Ag$_2$Br$_6$NaSb (space group R3, rhombohedral), neutral Br vacancy ($\mathrm{V_{Br}}$) (site 1 of 2), 30-atom cell by PBEsol+SOC -> net spin moment of the cell 0.997 μB, largest spin moment on one atom 0.326 μB, largest orbital moment on one atom, in size 0.038 μB
Zn2MnPN4 (space group Fmm2), Si substituting for P, 1 in 4 by r²SCAN+rVV10 (remark: doubtful) -> net spin moment of the cell 0.312 μB, largest spin moment on one atom 3.448 μB
FeNb$_2$S$_6$, neutral Fe-on-Nb antisite ($\mathrm{Fe_{Nb}}$) in a sheet, 27-atom cell by HSEsol -> net spin moment of the cell 7 μB, largest spin moment on one atom 2.844 μB
BaBiFMg (space group P4/nmm, tetragonal), Ag-on-Mg substitution ($\mathrm{Ag_{Mg}}$), 1 in 8 by r²SCAN+rVV10 (remark: doubtful) -> net spin moment of the cell 1 μB
Be$_2$N$_3$P (space group Cmc2$_1$, orthorhombic), Se-on-N substitution ($\mathrm{Se_{N}}$) (next to 3 Be and 1 P), 1 in 18 by DFT-r2SCAN (remark: doubtful: two programs disagree under PBEsol) -> net spin moment of the cell 1 μB
SrSiO3 (space group Pm-3m), Gd substituting for Sr, 1 in 8 by DFT-HSE06 (remark: doubtful) -> net spin moment of the cell 7.75 μB, largest spin moment on one atom 6.847 μB
monoclinic InNbO$_4$, Ru-on-In substitution ($\mathrm{Ru_{In}}$), 1 in 4 by AK13 -> net spin moment of the cell 1 μB, largest spin moment on one atom 0.878 μB
Ca$_4$SSb$_2$ (space group I$\bar{4}$2d, tetragonal), neutral Ca vacancy ($\mathrm{V_{Ca}}$), 28-atom cell by DFT-r2SCAN (remark: doubtful) -> net spin moment of the cell 0.454 μB, largest spin moment on one atom 0.198 μB